Simulation summary

Ta3Cu3N (Fd-3m, #227) | r²SCAN | unscreened intraband plasma energy: 2.99 eV | lowest bulk plasmon energy: 18.88 eV | −Re(ε)/Im(ε) at a wavelength of 633 nm: 0.00 | opaque-surface solar absorptance α_sol: 41 % | daylight transmittance of a 10 nm film: 26 % | mean interband ε″ (800–2500 nm): 48
MgTiPdPt (F-43m, #216) | r²SCAN | real permittivity ε′ at 633 nm: -1.9 | imaginary permittivity ε″ at 633 nm: 13
film of AlInP2(112) [zincblende (110)] on nickel ferrite (100) [spinel (110)] | r2SCAN+rVV10 | interfacial work of separation: 1.78 J/m^2 | shortest interatomic distance across the interface: 1.77 Å | interface dipole Δ: -0.40 eV
CsMoP2O7 (P21/c) | r2SCAN+U | me*[010]: 3.0 m_0 | effective electron mass at 3° to the a* axis: 8.7 m_0 | me* (3° from [001]): 13 m_0
Ti6Ni7Zn16 (Fm-3m) | r²SCAN | NN Ni–Zn separation: 2.38 Å | NN Ti–Zn separation: 2.72 Å
MgHfAg2 (Fm-3m, #225) | r²SCAN | C44: 64.22 GPa | isotropic Poisson ratio (VRH): 0.337 | longitudinal wave velocity of the polycrystalline aggregate: 4.116 km/s | transverse sound velocity vt of the polycrystalline aggregate: 2.039 km/s | Debye temperature ΘD from the average sound velocity: 257.8 K
ordered BaSe0.5S0.5 (R-3m, #166), evaluated at temperature T = 300 K | r2SCAN+rVV10 | κ_lat: 5.3 W/(m K) | isotopically pure κph: 5.4 W/(m K) | phonon thermal conductivity κph in grains of size 100 nm: 3.5 W/(m K) | lattice thermal diffusivity: 4.5 mm²/s | constant-volume heat capacity: 1.17 MJ/(m³ K) | anharmonic linewidth/frequency (heat-capacity-weighted, %): 1.6
Ti3PdPt2Zn2Al (Amm2, #38) | r²SCAN | stiffness matrix element C11: 253 GPa | stiffness matrix element C12: 96.4 GPa | stiffness matrix element C13: 101 GPa | stiffness matrix element C22: 298 GPa | stiffness matrix element C23: 131 GPa | stiffness matrix element C33: 299 GPa
cubic double perovskite Sr2AlNbO6, under uniaxial strain of +3.6% in the [111] direction | r²SCAN (remark: doubtful: the result may have an error that comes from the set-up or the analysis) | hole effective mass (harmonic mean over directions): 1.209 m_0
ScRe2 on a silicon(111) substrate | r²SCAN | interfacial energy σ: 0.19 J/m^2
PtSeTe (P-3m1, #164), under uniaxial strain of -0.75% in the [1-100] direction | rVV10 | DOS within ~0.2 eV of EF: 0.416 states/eV per atom | strain energy per atom: 0.412 meV/atom | σ_uniaxial (tensile > 0): -0.770 GPa
Cs3VO4 (Imm2, #44), in the Cs3TaO4 lattice | DD-r2SCANH | computed min. direct gap: 6.307 eV
Rb3Tl2I5 (C2/m), interstitial H | r2SCAN+rVV10 with HSE06 band edges | no. of unpaired electrons for defect charge +1: 0.00 | no. of unpaired electrons for defect charge 0: 1 | no. of unpaired electrons for defect charge -1: 0.00
Y4BiTe2Se (P2/m, #10) | r2SCAN+rVV10 | mean interband ε″ (800–2500 nm): 15
Sr3CaSe4 (Pm-3m) | PBEsol | longitudinal wave velocity of the polycrystalline aggregate: 4.424 km/s | transverse sound velocity vt of the polycrystalline aggregate: 2.605 km/s | Debye temperature ΘD from the average sound velocity: 280.3 K
ζ′-Ag2Ga | r²SCAN | bulk modulus B: 97 GPa
K2PdSe10 (Pbam, #55) | r²SCAN | cohesive energy (Ec): 2.85 eV/atom
UTiCl6 (C2/m, #12) | r2SCAN+U+rVV10 | in-plane electron mass: 0.84 m_0 | conduction-band density-of-states effective mass: 6.8 m_0 | effective DOS Nc (T = 300 K): 4.5e+20 cm⁻³ | separation between the lowest conduction band and the next one of the same spin: 0.00 eV | effective mass of a hole (m*h): 1.7 m_0 | intralayer hole effective mass: 1.1 m_0
La2Au2Ga3 (C2/m, #12) | r²SCAN | shortest Ga–Ga distance: 2.58 Å | NN Au–Ga separation: 2.69 Å | NN La–Au separation: 3.17 Å
Sr2CoPtO6 (P21/c, #14) | HSE06 | computed smallest direct gap: 0.53 eV
film of copper indium telluride (001) on gallium antimonide (100), fit 2 | r2SCAN+rVV10 with HSE06 band edges (remark: not checked against measurements) | ΔEv (CuInTe2 relative to GaSb): -0.12 eV | ΔEc (CuInTe2 relative to GaSb): 0.09 eV
CeHo3S6 (P21/m, #11) | HSE06 (remark: 4f levels left out) | computed smallest direct gap: 1.77 eV
LiInSe2 (Pna21), interstitial Se | r2SCAN+rVV10 with HSE06 band edges | (2+/+) defect level above the top of the valence band: 0.29 eV | (2+/+) defect level below the bottom of the conduction band: 2.37 eV | (+/0) defect level above the top of the valence band: 0.56 eV | (+/0) defect level below the bottom of the conduction band: 2.10 eV | (0/2-) defect level above the top of the valence band: 2.41 eV | (0/2-) defect level below the bottom of the conduction band: 0.25 eV
C8H16N2O8S2 (P-1, #2) | r2SCAN+rVV10 shifted to the HSE06 gap | photon energy hν at the 1 per micron onset of direct absorption: 5.62 eV | computed onset–gap separation (E_onset − E_gap): 0.90 eV | photon energy hν at the 10 per micron onset of direct absorption: 6.60 eV | direct contribution to the absorption coefficient at 589 nm: 0.00 per μm | ideal solar cell efficiency for a 0.5 μm thick absorber with direct absorption only: 0.0 %